Simulation summary

Bi2CuFr5 (R-3m, No. 166) was studied in r²SCAN+rVV10, where its average atomic basin volume of francium from Bader analysis equals 45.9 Å³, its average atomic basin volume of copper from Bader analysis equals 27.2 Å³ and its average atomic basin volume of bismuth from Bader analysis equals 61.2 Å³.

Within r²SCAN+rVV10, RbAcSiTe4 (P21/m) is found to have a main component Vzz of the EFG tensor at Si of 0.67 ×10²¹ V/m² and a Si-site field-gradient asymmetry parameter of 0.73.